Computed values

| Compound | Symmetry | measured | Functional | Remark | Result |
|---|---|---|---|---|---|
| AlB2-type hafnium diboride | P6/mmm | formation enthalpy -80 kcal/mol (298 K) | rMS-RPBEl | - | energy of formation -1.04 eV per atom |
| Ca5FeSi6O18 | P-1 | - | r2SCAN+U | - | electron density of states mass 1.0 m_e; effective density of conduction states at 300 K 2.6e+19 per cm³; distance to the next conduction band of its spin 0.13 eV; distance to the conduction bottom of the other spin 0.01 eV; hole density of states mass 19 m_e; effective density of valence states at 300 K 2.1e+21 per cm³ |
| intermetallic Ti4NbAl3 | P4/mmm | - | r2SCAN | - | states at the Fermi level 0.45 per eV per atom |
| AgPb2Br5 (silver lead bromide) | C2/c | - | r2SCAN and r2SCAN+rVV10 | - | electronic permittivity 5.63; ionic permittivity 34.6; refractive index 2.37; birefringence 0.095; reflectance below the gap 0.166; electronic polarisability 33.5 Å³ per formula unit |
| Zr5GeBi2 | Pbam | - | r2SCAN | - | interband ε2 (3 eV) 12; interband ε2 (5 eV) 11 |
| intermetallic VPd4Pt3 | Pmmn | - | r2SCAN | - | states at the Fermi level per eV per atom of its element (V 3d) 1.12; states at the Fermi level per eV per atom of its element (Pd 4d) 0.90; states at the Fermi level per eV per atom of its element (Pt 5d) 0.84 |
| Cu2FeTi3S8 (copper iron titanium sulfide) | R-3m | - | r2SCAN | - | field gradient Vzz (Ti) 1.55 ×10²¹ V/m²; field gradient's asymmetry (Ti) 0.00; quadrupole coupling size (Ti) 9.23 MHz; highest NQR line (Ti) 1.98 MHz |
| intermetallic CaY4 | I4/m | - | r2SCAN | - | electrons outside the atoms per formula unit 0.27 |
| Ca2CrNbO6 | I4/m | - | r2SCAN+U | - | theoretical least direct gap 2.67 eV |
| La3Rh2Sn7 | Cmmm | - | r2SCAN | - | states at the Fermi level per eV per atom of its element (La 5d) 0.60; states at the Fermi level per eV per atom of its element (La 4f) 0.12; states at the Fermi level per eV per atom of its element (Rh 4d) 0.53; states at the Fermi level per eV per atom of its element (Sn 5s) 0.054; states at the Fermi level per eV per atom of its element (Sn 5p) 0.34 |
| lutetium in contact with zinc selenide (001) | - | - | r2SCAN with HSE06 band edges | this method failed a lab check: a barrier's change between two contacts on one III–V crystal; this method failed a lab check: a barrier's change between two nitrides or other such compounds on Si or Ge | electron barrier 0.66 eV; hole barrier 1.63 eV |
| intermetallic NdPtAl3 | I4mm | - | r2SCAN | - | density 7.05 g/cm³; energy above competing phases 4 meV/atom; states at Fermi level 0.43 per eV per atom |